DFT results

Compound & Symmetry & System & Method & Remark & Result \\
\hline
β-Ba$_{2}$TiO$_{4}$ & - & Ti vacancy (V$_\text{Ti}$) & r2SCAN with HSE06 band edges & further charges may be stable & E$_{ZPL}$ (electron capture, initial charge -3) 2.71 eV; relaxation energy E$_{rel}$ (electron capture, initial charge -3) 0.99 eV; average phonon energy for electron capture in charge state -3 34 meV; lower bound on the HR factor for electron capture at charge -3 29.4; classical NMP barrier (e⁻ capture, initial charge state -3) 0.75 eV; emission maximum assuming radiative electron capture by a center of charge -3 1.72 eV \\
SrGa$_{2}$O$_{4}$ & P2$_{1}$ & N substitutional on O (N$_\text{O}$), site 2a at 0.43 0.17 0.26 & r2SCAN with HSE06 band edges & - & ZPL energy for hole capture by the -1 charge state 2.70 eV; relaxation energy for hole capture in charge state -1 0.98 eV; avg. phonon energy (h⁺ capture at q = -1) 49 meV; lower bound on the Huang–Rhys factor S for hole capture in charge state -1 19.9; crossing-point barrier for nonradiative multiphonon hole capture by the center in charge state -1 0.76 eV; free-to-bound emission peak (radiative hole capture, initial q = -1) 1.73 eV \\
CaPdP2O7 & Imma & Cl on O's site, site 16j at 0.22 0.14 0.44 & r2SCAN with HSE06 band edges & - & E$_{ZPL}$ (electron capture, initial charge +1) 1.34 eV; relaxation energy E$_{rel}$ (electron capture, initial charge +1) 0.65 eV; classical NMP barrier (e⁻ capture, initial charge state +1) 0.18 eV; emission maximum assuming radiative electron capture by a center of charge +1 0.69 eV \\
BaAl(BO$_{3}$)F$_{2}$ & P$\bar{6}$2c & Ba vacancy (V$_\text{Ba}$) & r2SCAN with HSE06 band edges & - & E$_{ZPL}$ (electron capture, initial charge -1) 6.03 eV; relaxation energy E$_{rel}$ (electron capture, initial charge -1) 1.61 eV; average phonon energy for electron capture in charge state -1 94 meV; lower bound on the HR factor for electron capture at charge -1 17.2; classical NMP barrier (e⁻ capture, initial charge state -1) 3.02 eV; emission maximum assuming radiative electron capture by a center of charge -1 4.41 eV \\
BaGa(BO3)F2 & P63/m & S on F's site & r2SCAN with HSE06 band edges & further charges may be stable & E$_{ZPL}$ (electron capture, initial charge 0) 4.12 eV; relaxation energy E$_{rel}$ (electron capture, initial charge 0) 1.12 eV; average phonon energy for electron capture in charge state 0 56 meV; lower bound on the HR factor for electron capture at charge 0 20.1; classical NMP barrier (e⁻ capture, initial charge state 0) 2.02 eV; emission maximum assuming radiative electron capture by a center of charge 0 3.00 eV \\
CaSi(BO$_{3}$)$_{2}$ & R$\bar{3}$ & Si-on-B antisite (Si$_\text{B}$) & r2SCAN with HSE06 band edges & - & ZPL energy for hole capture by the -1 charge state 5.67 eV; relaxation energy for hole capture in charge state -1 1.61 eV; avg. phonon energy (h⁺ capture at q = -1) 83 meV; lower bound on the Huang–Rhys factor S for hole capture in charge state -1 19.4; crossing-point barrier for nonradiative multiphonon hole capture by the center in charge state -1 2.58 eV; free-to-bound emission peak (radiative hole capture, initial q = -1) 4.07 eV \\
α-GaN & - & K substitutional on Ga (K$_\text{Ga}$) & DD-RSH-CAM & - & E$_{ZPL}$ (electron capture, initial charge 0) 1.90 eV; average phonon energy for electron capture in charge state 0 51 meV \\
Sr2YAlTe5 & Cmc21 & Sr vacancy, site 4a at 0 0.12 0 & r2SCAN+rVV10 with HSE06 band edges & further charges may be stable & E$_{ZPL}$ (electron capture, initial charge -1) 1.14 eV; relaxation energy E$_{rel}$ (electron capture, initial charge -1) 0.36 eV; average phonon energy for electron capture in charge state -1 16 meV; lower bound on the HR factor for electron capture at charge -1 23.2; classical NMP barrier (e⁻ capture, initial charge state -1) 0.42 eV; emission maximum assuming radiative electron capture by a center of charge -1 0.78 eV \\
h-BN & P6$_{3}$/mmc & K substitutional on B (K$_\text{B}$) & r2SCAN+rVV10 with HSE06 band edges & - & E$_{ZPL}$ (electron capture, initial charge 0) 3.14 eV; relaxation energy E$_{rel}$ (electron capture, initial charge 0) 0.89 eV; average phonon energy for electron capture in charge state 0 78 meV; classical NMP barrier (e⁻ capture, initial charge state 0) 1.43 eV; emission maximum assuming radiative electron capture by a center of charge 0 2.25 eV; FWHM at 300 K of the luminescence from electron capture by a centre of charge 0 0.65 eV \\
alpha-Li$_{3}$BO$_{3}$ & - & O vacancy (V$_\text{O}$), site 4e at 0.47 0.14 0.4 & r2SCAN with HSE06 band edges & - & E$_{ZPL}$ (electron capture, initial charge +1) 3.85 eV; relaxation energy E$_{rel}$ (electron capture, initial charge +1) 1.56 eV; average phonon energy for electron capture in charge state +1 92 meV; lower bound on the HR factor for electron capture at charge +1 17.0; classical NMP barrier (e⁻ capture, initial charge state +1) 0.84 eV; emission maximum assuming radiative electron capture by a center of charge +1 2.29 eV \\
zincblende InSb & F$\bar{4}$3m & Sb-on-In antisite (Sb$_\text{In}$) & r2SCAN+rVV10 with HSE06 band edges & further charges may be stable & E$_{ZPL}$ (electron capture, initial charge +2) 0.21 eV; relaxation energy E$_{rel}$ (electron capture, initial charge +2) 0.12 eV; average phonon energy for electron capture in charge state +2 16 meV; lower bound on the HR factor for electron capture at charge +2 7.7; classical NMP barrier (e⁻ capture, initial charge state +2) 0.01 eV \\
Mg$_{2}$GaPN$_{4}$ & Pmn2$_{1}$ & N-on-Ga antisite (N$_\text{Ga}$) & r2SCAN with HSE06 band edges & - & ZPL energy for hole capture by the -1 charge state 2.13 eV; relaxation energy for hole capture in charge state -1 1.03 eV; avg. phonon energy (h⁺ capture at q = -1) 59 meV; crossing-point barrier for nonradiative multiphonon hole capture by the center in charge state -1 0.30 eV; free-to-bound emission peak (radiative hole capture, initial q = -1) 1.11 eV; photoluminescence linewidth at 300 K for recombination of a valence-band hole with the defect in charge state -1 0.64 eV \\
Ba$_{2}$Si$_{5}$N$_{8}$ & Pmn2$_{1}$ & Ni substitutional on Si (Ni$_\text{Si}$), site 4b at 0.25 0.66 0.19 & r2SCAN with HSE06 band edges & further charges may be stable & ZPL energy for hole capture by the -2 charge state 2.39 eV; relaxation energy for hole capture in charge state -2 0.66 eV; avg. phonon energy (h⁺ capture at q = -2) 82 meV; lower bound on the Huang–Rhys factor S for hole capture in charge state -2 8.1; crossing-point barrier for nonradiative multiphonon hole capture by the center in charge state -2 1.11 eV; free-to-bound emission peak (radiative hole capture, initial q = -2) 1.72 eV \\
SrSeO$_{3}$ & P2$_{1}$/c & Y substitutional on Sr (Y$_\text{Sr}$) & r2SCAN+rVV10 with HSE06 band edges & - & ZPL energy for hole capture by the -1 charge state 3.14 eV; relaxation energy for hole capture in charge state -1 1.25 eV; avg. phonon energy (h⁺ capture at q = -1) 45 meV; crossing-point barrier for nonradiative multiphonon hole capture by the center in charge state -1 0.71 eV; free-to-bound emission peak (radiative hole capture, initial q = -1) 1.89 eV; photoluminescence linewidth at 300 K for recombination of a valence-band hole with the defect in charge state -1 0.67 eV \\
hexagonal Ga2S3 & P61 & Ga vacancy, site 6a at 0.01 0.33 0 & r2SCAN with HSE06 band edges & further charges may be stable & ZPL energy for hole capture by the -2 charge state 1.78 eV; relaxation energy for hole capture in charge state -2 1.27 eV; avg. phonon energy (h⁺ capture at q = -2) 10 meV; lower bound on the Huang–Rhys factor S for hole capture in charge state -2 125.7; crossing-point barrier for nonradiative multiphonon hole capture by the center in charge state -2 0.05 eV \\
P$_{2}$N$_{6}$H$_{10}$S & P2$_{1}$/c & Cl substitutional on S (Cl$_\text{S}$) & r2SCAN+rVV10 with HSE06 band edges & - & ZPL energy for hole capture by the 0 charge state 2.86 eV; relaxation energy for hole capture in charge state 0 2.40 eV; avg. phonon energy (h⁺ capture at q = 0) 54 meV; lower bound on the Huang–Rhys factor S for hole capture in charge state 0 44.7; crossing-point barrier for nonradiative multiphonon hole capture by the center in charge state 0 0.02 eV \\
KZn2(BO3)Cl2 & R32 & vacancy on the K sublattice (VK) & r2SCAN with HSE06 band edges & - & E$_{ZPL}$ (electron capture, initial charge 0) 4.39 eV; relaxation energy E$_{rel}$ (electron capture, initial charge 0) 1.59 eV; average phonon energy for electron capture in charge state 0 53 meV; classical NMP barrier (e⁻ capture, initial charge state 0) 1.24 eV; emission maximum assuming radiative electron capture by a center of charge 0 2.80 eV; FWHM at 300 K of the luminescence from electron capture by a centre of charge 0 0.78 eV \\
RbLaW$_{2}$O$_{8}$ & C2/m & Eu substitutional on La (Eu$_\text{La}$) & r2SCAN with HSE06 band edges & - & ZPL energy for hole capture by the -1 charge state 3.18 eV; relaxation energy for hole capture in charge state -1 0.52 eV; avg. phonon energy (h⁺ capture at q = -1) 64 meV; lower bound on the Huang–Rhys factor S for hole capture in charge state -1 8.1; crossing-point barrier for nonradiative multiphonon hole capture by the center in charge state -1 3.41 eV; free-to-bound emission peak (radiative hole capture, initial q = -1) 2.66 eV \\
SrAgAsO$_{4}$ & Cmcm & Ag-on-Sr antisite (Ag$_\text{Sr}$) & r2SCAN with HSE06 band edges & further charges may be stable & E$_{ZPL}$ (electron capture, initial charge 0) 1.74 eV; relaxation energy E$_{rel}$ (electron capture, initial charge 0) 0.96 eV; average phonon energy for electron capture in charge state 0 52 meV; classical NMP barrier (e⁻ capture, initial charge state 0) 0.16 eV; emission maximum assuming radiative electron capture by a center of charge 0 0.78 eV; FWHM at 300 K of the luminescence from electron capture by a centre of charge 0 0.60 eV \\
SrZrO3 & Pnma & Nb on Zr's site & DD-RSH-CAM & - & ZPL energy for hole capture by the 0 charge state 4.86 eV; relaxation energy for hole capture in charge state 0 1.11 eV; avg. phonon energy (h⁺ capture at q = 0) 87 meV; lower bound on the Huang–Rhys factor S for hole capture in charge state 0 12.7; crossing-point barrier for nonradiative multiphonon hole capture by the center in charge state 0 3.16 eV; free-to-bound emission peak (radiative hole capture, initial q = 0) 3.75 eV \\
wollastonite (CaSiO3) & P-1 & interstitial Si & r2SCAN with HSE06 band edges & - & E$_{ZPL}$ (electron capture, initial charge +4) 3.76 eV; relaxation energy E$_{rel}$ (electron capture, initial charge +4) 1.98 eV; average phonon energy for electron capture in charge state +4 25 meV; lower bound on the HR factor for electron capture at charge +4 78.1; classical NMP barrier (e⁻ capture, initial charge state +4) 0.40 eV; emission maximum assuming radiative electron capture by a center of charge +4 1.78 eV \\
BaAlNbO$_{5}$ & C2/c & H interstitial defect (H$_\text{i}$) & r2SCAN with HSE06 band edges & - & ZPL energy for hole capture by the 0 charge state 3.78 eV; relaxation energy for hole capture in charge state 0 0.99 eV; avg. phonon energy (h⁺ capture at q = 0) 85 meV; lower bound on the Huang–Rhys factor S for hole capture in charge state 0 11.6; crossing-point barrier for nonradiative multiphonon hole capture by the center in charge state 0 1.97 eV; free-to-bound emission peak (radiative hole capture, initial q = 0) 2.79 eV \\
anatase (TiO$_{2}$) & - & Pt interstitial defect (Pt$_\text{i}$) & r2SCAN with HSE06 band edges & further charges may be stable & E$_{ZPL}$ (electron capture, initial charge +5) 3.20 eV; relaxation energy E$_{rel}$ (electron capture, initial charge +5) 0.65 eV; average phonon energy for electron capture in charge state +5 76 meV; lower bound on the HR factor for electron capture at charge +5 8.6; classical NMP barrier (e⁻ capture, initial charge state +5) 2.48 eV; emission maximum assuming radiative electron capture by a center of charge +5 2.54 eV \\
Mg$_{2}$InSbN$_{4}$ & Pmn2$_{1}$ & Sb vacancy (V$_\text{Sb}$) & r2SCAN with HSE06 band edges & further charges may be stable & E$_{ZPL}$ (electron capture, initial charge +3) 1.27 eV; relaxation energy E$_{rel}$ (electron capture, initial charge +3) 0.72 eV; average phonon energy for electron capture in charge state +3 29 meV; lower bound on the HR factor for electron capture at charge +3 25.1; classical NMP barrier (e⁻ capture, initial charge state +3) 0.10 eV; emission maximum assuming radiative electron capture by a center of charge +3 0.55 eV \\
Mg$_{4}$Sb$_{2}$O$_{9}$ & P$\bar{3}$c1 & Si substitutional on Sb (Si$_\text{Sb}$) & r2SCAN with HSE06 band edges & further charges may be stable & E$_{ZPL}$ (electron capture, initial charge 0) 2.63 eV; relaxation energy E$_{rel}$ (electron capture, initial charge 0) 1.31 eV; average phonon energy for electron capture in charge state 0 64 meV; lower bound on the HR factor for electron capture at charge 0 20.5; classical NMP barrier (e⁻ capture, initial charge state 0) 0.34 eV; emission maximum assuming radiative electron capture by a center of charge 0 1.32 eV \\
W$_{2}$SeS$_{3}$ & Pm & Re substitutional on W (Re$_\text{W}$), site 1b at 0.49 0.5 1.0 & r2SCAN+rVV10 with HSE06 band edges & - & ZPL energy for hole capture by the 0 charge state 1.00 eV; relaxation energy for hole capture in charge state 0 0.13 eV; avg. phonon energy (h⁺ capture at q = 0) 21 meV; lower bound on the Huang–Rhys factor S for hole capture in charge state 0 6.1; crossing-point barrier for nonradiative multiphonon hole capture by the center in charge state 0 1.51 eV; free-to-bound emission peak (radiative hole capture, initial q = 0) 0.88 eV \\
Ga$_{4}$AsP$_{3}$ & P$\bar{4}$3m & interstitial P (P$_\text{i}$) & r2SCAN with HSE06 band edges & - & ZPL energy for hole capture by the -1 charge state 1.03 eV; relaxation energy for hole capture in charge state -1 0.28 eV; avg. phonon energy (h⁺ capture at q = -1) 24 meV; lower bound on the Huang–Rhys factor S for hole capture in charge state -1 11.4; crossing-point barrier for nonradiative multiphonon hole capture by the center in charge state -1 0.50 eV; free-to-bound emission peak (radiative hole capture, initial q = -1) 0.75 eV \\
Ag$_{2}$MgGeS$_{4}$ & I$\bar{4}$ & Ni substitutional on Mg (Ni$_\text{Mg}$) & r2SCAN with HSE06 band edges & further charges may be stable & E$_{ZPL}$ (electron capture, initial charge +1) 1.88 eV; relaxation energy E$_{rel}$ (electron capture, initial charge +1) 0.21 eV; average phonon energy for electron capture in charge state +1 32 meV; lower bound on the HR factor for electron capture at charge +1 6.7; classical NMP barrier (e⁻ capture, initial charge state +1) 3.29 eV; emission maximum assuming radiative electron capture by a center of charge +1 1.67 eV \\
stibioclaudetite (SbAsO$_{3}$) & P2$_{1}$/c & interstitial As (As$_\text{i}$) & r2SCAN+rVV10 with HSE06 band edges & further charges may be stable & E$_{ZPL}$ (electron capture, initial charge +3) 2.36 eV; relaxation energy E$_{rel}$ (electron capture, initial charge +3) 1.07 eV; average phonon energy for electron capture in charge state +3 22 meV; classical NMP barrier (e⁻ capture, initial charge state +3) 0.39 eV; emission maximum assuming radiative electron capture by a center of charge +3 1.29 eV; FWHM at 300 K of the luminescence from electron capture by a centre of charge +3 0.57 eV \\
monazite-type BiAsO$_{4}$ & - & H interstitial defect (H$_\text{i}$) & r2SCAN with HSE06 band edges & - & ZPL energy for hole capture by the -1 charge state 3.34 eV; relaxation energy for hole capture in charge state -1 2.78 eV \\
Ag$_{3}$NbSe$_{2}$S$_{2}$ & Cmm2 & Se vacancy (V$_\text{Se}$) & r2SCAN+rVV10 with HSE06 band edges & further charges may be stable & ZPL energy for hole capture by the -1 charge state 2.08 eV; relaxation energy for hole capture in charge state -1 0.18 eV; avg. phonon energy (h⁺ capture at q = -1) 29 meV; free-to-bound emission peak (radiative hole capture, initial q = -1) 1.90 eV; photoluminescence linewidth at 300 K for recombination of a valence-band hole with the defect in charge state -1 0.24 eV \\
Cd$_{2}$ZnS$_{3}$ & Imm2 & Ni substitutional on Zn (Ni$_\text{Zn}$) & r2SCAN with HSE06 band edges & - & E$_{ZPL}$ (electron capture, initial charge +1) 2.06 eV; relaxation energy E$_{rel}$ (electron capture, initial charge +1) 0.32 eV; average phonon energy for electron capture in charge state +1 31 meV; lower bound on the HR factor for electron capture at charge +1 10.2; classical NMP barrier (e⁻ capture, initial charge state +1) 2.40 eV; emission maximum assuming radiative electron capture by a center of charge +1 1.74 eV \\